- MgSnP₂C₂ (Pmm2): DFT-PBEsol cell volume 112.9 Å³, number of formula units Z 1